DFT results

| Formula | Space group | Theory | Total spin moment [μB per formula unit] |
|---|---|---|---|
| La3Mn3Sn4 | Fdd2 | PBE | 0.00 |